PET-MAD-S 1.6 (machine-learned potential) run on Au3VSe4 (space group P-43m) finished: unit cell volume (8 atoms) = 211.8 Å³
GGA-PBE run on PaFe2Si2 (space group I4/mmm) finished: unit cell volume (10 atoms) = 148.0 Å³
r²SCAN run on o-Zr3N4 finished: unit cell volume (28 atoms) = 331.0 Å³
MEAM (force field) run on Co6Mn5Fe (space group C2/m) finished: unit cell volume (24 atoms) = 275.5 Å³
r2SCAN+rVV10 run on CsCuTeS3 (space group C2/m) finished: unit cell volume (24 atoms) = 694.3 Å³
DFT-LDA run on MgPb2Zn3Se6 (space group P31m) finished: unit cell volume = 316.8 Å³, number of atoms in the cell = 12, volume per atom = 26.40 Å³
r²SCAN run on Hf2Ti2C3 (space group R-3m) finished: unit cell volume (hexagonal axes, Z = 3) = 273.4 Å³
r²SCAN run on KSr15MgAl7Nb8O48 (space group R3m) finished: unit cell volume (hexagonal axes, 240 atoms) = 2863 Å³, volume per atom = 11.93 Å³